DFT results

LDA predicts that FeBe4Al (space group F-43m, #216) has a net moment per formula unit of 0.00 μB.